First-principles data

DFT-HSE06 predicts that CeRhSb (F-43m) has a theoretical least direct gap of 0.96 eV, a theoretical band gap with spin-orbit coupling of 0.78 eV and a theoretical least direct gap with spin-orbit coupling of 0.87 eV.